Simulation summary

DFT-r2SCAN predicts that Nb6WRh (space group Pm-3) has an electric field gradient (EFG) V_zz at niobium nuclei of 12.3 ×10²¹ V/m², a quadrupole asymmetry parameter for niobium of 0.21, an absolute value of eQV_zz/h at the niobium nucleus of 95.0 MHz, a highest nuclear quadrupole resonance frequency of niobium of 15.8 MHz, an electric field gradient (EFG) V_zz at tungsten nuclei of 0.00 ×10²¹ V/m² and an electric field gradient (EFG) V_zz at rhodium nuclei of 0.00 ×10²¹ V/m².

DFT-r2SCAN predicts that ZrTa2Pd9 (space group I4/mmm) has an electric field gradient (EFG) V_zz at zirconium nuclei of -4.41 ×10²¹ V/m², a quadrupole asymmetry parameter for zirconium of 0.00, an absolute value of eQV_zz/h at the zirconium nucleus of 18.8 MHz, a highest nuclear quadrupole resonance frequency of zirconium of 5.63 MHz, an electric field gradient (EFG) V_zz at tantalum nuclei of -9.02 ×10²¹ V/m² and a quadrupole asymmetry parameter for tantalum of 0.00.

r2SCAN+rVV10 gives C22H19NOSe (space group P1) an electric field gradient (EFG) V_zz at oxygen nuclei of -16.9 ×10²¹ V/m², a quadrupole asymmetry parameter for oxygen of 0.12, an absolute value of eQV_zz/h at the oxygen nucleus of 10.4 MHz, a highest nuclear quadrupole resonance frequency of oxygen of 3.12 MHz, an electric field gradient (EFG) V_zz at nitrogen nuclei of -5.80 ×10²¹ V/m² and a quadrupole asymmetry parameter for nitrogen of 0.07.

r2SCAN+rVV10 predicts that LiBaSbSe3 (space group Pbam) has an electric field gradient (EFG) V_zz at lithium nuclei of 0.07 ×10²¹ V/m², a quadrupole asymmetry parameter for lithium of 0.96, an absolute value of eQV_zz/h at the lithium nucleus of 0.067 MHz and a highest nuclear quadrupole resonance frequency of lithium of 0.039 MHz.

DFT-r2SCAN predicts that KSbBr2F4 (space group P42/m) has an electric field gradient (EFG) V_zz at fluorine nuclei of 15.3 ×10²¹ V/m² and a quadrupole asymmetry parameter for fluorine of 0.01.

r2SCAN+rVV10 predicts that CaY2Se2S2 (space group P2/m) has an electric field gradient (EFG) V_zz at calcium nuclei of -1.91 ×10²¹ V/m², a quadrupole asymmetry parameter for calcium of 0.28, an absolute value of eQV_zz/h at the calcium nucleus of 1.88 MHz, a highest nuclear quadrupole resonance frequency of calcium of 0.401 MHz, an electric field gradient (EFG) V_zz at selenium nuclei of -5.08 ×10²¹ V/m² and a quadrupole asymmetry parameter for selenium of 0.54.

r2SCAN+rVV10 gives CsK2LiI4 (space group Cmcm) an electric field gradient (EFG) V_zz at cesium nuclei of -0.99 ×10²¹ V/m², a quadrupole asymmetry parameter for cesium of 0.33, an absolute value of eQV_zz/h at the cesium nucleus of 0.082 MHz, a highest nuclear quadrupole resonance frequency of cesium of 0.017 MHz, an electric field gradient (EFG) V_zz at potassium nuclei of 0.40 ×10²¹ V/m² and a quadrupole asymmetry parameter for potassium of 0.24.

DFT-r2SCAN gives CuIn3Sn (space group C2/m) an electric field gradient (EFG) V_zz at copper nuclei of -2.40 ×10²¹ V/m², a quadrupole asymmetry parameter for copper of 0.57, an absolute value of eQV_zz/h at the copper nucleus of 12.7 MHz, a highest nuclear quadrupole resonance frequency of copper of 6.71 MHz, an electric field gradient (EFG) V_zz at tin nuclei of -5.25 ×10²¹ V/m² and a quadrupole asymmetry parameter for tin of 0.04.

r2SCAN+rVV10 predicts that Rb3Y2PaTe6 (space group C2/m) has an electric field gradient (EFG) V_zz at yttrium nuclei of 0.12 ×10²¹ V/m² and a quadrupole asymmetry parameter for yttrium of 0.89.

DFT-r2SCAN predicts that Y2Pt3AgAl4 (space group P-4m2) has an electric field gradient (EFG) V_zz at yttrium nuclei of 5.05 ×10²¹ V/m², a quadrupole asymmetry parameter for yttrium of 0.15, an electric field gradient (EFG) V_zz at silver nuclei of 3.80 ×10²¹ V/m² and a quadrupole asymmetry parameter for silver of 0.00.

r2SCAN+U+rVV10 gives NH4MnPO4·H2O (space group Pmn21) an electric field gradient (EFG) V_zz at nitrogen nuclei of 1.05 ×10²¹ V/m², a quadrupole asymmetry parameter for nitrogen of 0.81, an absolute value of eQV_zz/h at the nitrogen nucleus of 0.521 MHz, a highest nuclear quadrupole resonance frequency of nitrogen of 0.496 MHz, an electric field gradient (EFG) V_zz at manganese nuclei of 0.90 ×10²¹ V/m² and a quadrupole asymmetry parameter for manganese of 0.89.

DFT-r2SCAN gives TiRu3O8 (space group Immm) an electric field gradient (EFG) V_zz at titanium nuclei of 3.32 ×10²¹ V/m², a quadrupole asymmetry parameter for titanium of 0.41, an absolute value of eQV_zz/h at the titanium nucleus of 19.8 MHz and a highest nuclear quadrupole resonance frequency of titanium of 4.18 MHz.